Simulation summary

CsCl-type FeCo, +4.5% (110) biaxial strain, out-of-plane dimension fixed
functional: r2SCAN
mean in-plane stress σ∥ (positive = tensile): 17.18 GPa